DFT results

formula; space group; system; method; remark; result
Ba5Re3O15Cl; P63cm; O vacancy, site 12d at 0.13 0.39 0.94; r2SCAN with HSE06 band edges; further charges may be stable; emission width at 300 K (hole capture at charge +1) 0.69 eV
Sr6CaHf(BO3)6; R-3; Be dopant on a B site (Be(B)); r2SCAN with HSE06 band edges; -; emission width at 300 K (electron capture at charge 0) 0.80 eV
corundum-type Mg4Ta2O9; P-3c1; O vacancy, site 6f at 0.29 0 0.25; r2SCAN with HSE06 band edges; further charges may be stable; emission width at 300 K (hole capture at charge +1) 0.70 eV
n = 2 Ruddlesden–Popper Sr3Ti2O7; -; Nb dopant on a Ti site (Nb(Ti)); DD-RSH-CAM; -; emission width at 300 K (hole capture at charge 0) 0.62 eV
tin(IV) iodate; P-1; Ga dopant on a Sn site (Ga(Sn)); r2SCAN+rVV10 with HSE06 band edges; -; emission width at 300 K (electron capture at charge 0) 0.69 eV
In2Si2O7; C2/m; In on Si's site; r2SCAN with HSE06 band edges; -; emission width at 300 K (electron capture at charge 0) 0.71 eV
MgSi2B12; Pnma; Al on Si's site, site 4c at 0.08 0.25 0.87; r2SCAN with HSE06 band edges; -; emission width at 300 K (electron capture at charge 0) 0.37 eV
PdGeS3; C2/m; interstitial S; r2SCAN+rVV10 with HSE06 band edges; further charges may be stable; emission width at 300 K (electron capture at charge +2) 0.36 eV